Task: estimate the r2SCAN+rVV10 result for monoclinic CrTeSe4 [#10] (at 600 K).
Answer: median phonon group velocity (heat-carrying modes, κ_max direction) 1.9 km s⁻¹ and median lifetime of the phonons responsible for heat conduction along the easiest heat-flow direction 8.8 ps

Q: What does r2SCAN+rVV10 give for monoclinic FeTa2S6 [#8] (at 300 K)?
A: The median phonon group velocity (heat-carrying modes, κ_max direction) is 2.7 km s⁻¹ and the median lifetime of the phonons responsible for heat conduction along the easiest heat-flow direction is 45 ps.

Task: estimate the r2SCAN meta-GGA result for tetragonal AcOCl [#129] (at 600 K).
Answer: median phonon group velocity (heat-carrying modes, κ_max direction) 1.7 km s⁻¹ and median lifetime of the phonons responsible for heat conduction along the easiest heat-flow direction 4.0 ps

Task: estimate the r2SCAN meta-GGA result for monoclinic MnFeOTe [#11] (at 300 K).
Answer: v_median of heat carriers along the axis of smallest κ 1.1 km s⁻¹ and median lifetime of phonons carrying heat along the worst-conducting direction 21 ps

Q: What does r2SCAN+rVV10 give for orthorhombic LuSBr [#59] (at 600 K)?
A: The median phonon group velocity (heat-carrying modes, κ_max direction) is 1.5 km s⁻¹ and the median lifetime of the phonons responsible for heat conduction along the easiest heat-flow direction is 7.2 ps.

Q: What does r2SCAN+rVV10 give for orthorhombic GaCrSe3 [#36] (at 300 K)?
A: The median phonon group velocity (heat-carrying modes, κ_max direction) is 1.8 km s⁻¹ and the median lifetime of the phonons responsible for heat conduction along the easiest heat-flow direction is 28 ps.

Q: What does r2SCAN+rVV10 give for cubic Sr3P2 [#206] (at 600 K)?
A: The median heat-carrier speed is 2.0 km s⁻¹.

Q: What does r2SCAN meta-GGA give for La3NS3 [Pnma] (at 300 K)?
A: The v_median of heat carriers along the axis of smallest κ is 1.3 km s⁻¹ and the median lifetime of phonons carrying heat along the worst-conducting direction is 12 ps.

Q: What does r2SCAN+rVV10 give for SiSe2 [P21/c] (at 300 K)?
A: The median phonon group velocity (heat-carrying modes, κ_max direction) is 1.3 km s⁻¹ and the median lifetime of the phonons responsible for heat conduction along the easiest heat-flow direction is 13 ps.

Task: estimate the r2SCAN+rVV10 result for rhombohedral Na8UO6 [#148] (at 300 K).
Answer: v_median of heat carriers along the axis of smallest κ 2.0 km s⁻¹ and median lifetime of phonons carrying heat along the worst-conducting direction 52 ps

Task: estimate the r2SCAN+rVV10 result for trigonal BiSiTe3 [#162] (at 600 K).
Answer: median phonon group velocity (heat-carrying modes, κ_max direction) 1.2 km s⁻¹ and median lifetime of the phonons responsible for heat conduction along the easiest heat-flow direction 12 ps

Q: What does r2SCAN+U give for RbCrV2O7 [P2/c] (at 300 K)?
A: The v_median of heat carriers along the axis of smallest κ is 1.4 km s⁻¹ and the median lifetime of phonons carrying heat along the worst-conducting direction is 16 ps.